Simulation summary

At the DFT-r2SCAN level, CuCsPTe2Se in P21/c shows a shear modulus of 7 GPa and a Young's modulus of 18 GPa.
According to DFT-r2SCAN, RuCrTa2 in P4/mmm (remark: metallic, and in good metals electrons carry most of the heat) has a bulk over shear modulus of 2.31, a longitudinal sound speed of 5.37 km/s, a transverse sound speed of 2.81 km/s, a mean sound speed of 3.14 km/s, a Debye temperature of 379 K and a minimum lattice thermal conductivity of 1.0 W/(m K).